Calculated properties

When Mg3Pd13Si2 (space group P4/mmm) is calculated with DFT-r2SCAN, the net moment is 0.00 μB/formula unit.
When TbSnO<sub>3</sub>Cl (space group C2/m) is calculated with r2SCANh (remark: 4f moments left out), the net moment is 0.00 μB/formula unit.
When Y<sub>6</sub>AgGe<sub>2</sub> (space group P-62m) is calculated with DFT-r2SCAN, the net moment is 3.72 μB/formula unit.
We ran DFT-PBE on hexagonal MnPtGa and found that its net moment is 0.00 μB/formula unit.
When AgBiS<sub>2</sub> (space group C2/c) is calculated with r2SCAN+rVV10, the net moment is 0.00 μB/formula unit.
When Na<sub>3</sub>VO<sub>4</sub> (space group Pmn2<sub>1</sub>) is calculated with r2SCAN+rVV10, the net moment is 0.00 μB/formula unit.
When Li<sub>3</sub>NiCoMnO<sub>6</sub> (space group C2) is calculated with r2SCANh (remark: in its own antiferromagnetic order), the net moment is 0.00 μB/formula unit.
We ran DFT-r2SCAN on Sc<sub>3</sub>MgFeCo (space group R3m) and found that its net moment is 1.6 μB/formula unit.
We ran DFT (LDA) on CrClBr<sub>2</sub> (space group C2/m) and found that its net moment is 3.0 μB/formula unit.
When CoO(CO2)F (space group P4/nmm) is calculated with r2SCAN+U+rVV10, the net moment is 0.00 μB/formula unit.
When AuCN (space group P6mm) is calculated with rev-vdW-DF2, the net moment is 0.00 μB/formula unit.
We ran DFT-HSE06 on Gd3Se2F4 (space group I4/mmm) (remark: another spin order may be lower) and found that its net moment is 21.58 μB/formula unit.
When Mg<sub>2</sub>NbN<sub>3</sub> (space group Cmcm) is calculated with DFT-r2SCAN, the net moment is 0.00 μB/formula unit.
We ran DFT-r2SCAN on Mn4HgGaO7 (space group P63/mmc) (remark: another spin order may be lower) and found that its net moment is 19.01 μB/formula unit.
When LiFeO<sub>2</sub> (space group Pna2<sub>1</sub>) is calculated with DFT-HSE06, the net moment is 0.00 μB/formula unit.
We ran DFT-r2SCAN on UVN<sub>2</sub> (space group Pnma) and found that its net moment is 0.00 μB/formula unit.
When AgCdInPo<sub>3</sub> (space group Cm) is calculated with r2SCAN+rVV10, the net moment is 0.00 μB/formula unit.
When CaAgBi<sub>2</sub> (space group I4/mmm) is calculated with DFT-r2SCAN, the net moment is 0.00 μB/formula unit.
We ran DFT-r2SCAN on HfPdGe (space group F-43m) and found that its net moment is 0.00 μB/formula unit.
We ran DFT-r2SCAN on IrNi<sub>2</sub>Pd<sub>3</sub> (space group Amm2) (remark: another spin order may be lower) and found that its net moment is 3.76 μB/formula unit.
When UAsSb (space group P4/nmm) is calculated with DFT-r2SCAN, the net moment is 0.00 μB/formula unit.
We ran DFT-r2SCAN on Sr<sub>2</sub>Pd<sub>3</sub>P<sub>3</sub> (space group Immm) and found that its net moment is 0.00 μB/formula unit.
We ran r2SCAN+rVV10 on Cu2SnPS4F (space group Cmc21) and found that its net moment is 0.00 μB/formula unit.
When HoPt2Ge (space group P63/mmc) is calculated with DFT-PBE (remark: 4f moments left out), the net moment is 0.00 μB/formula unit.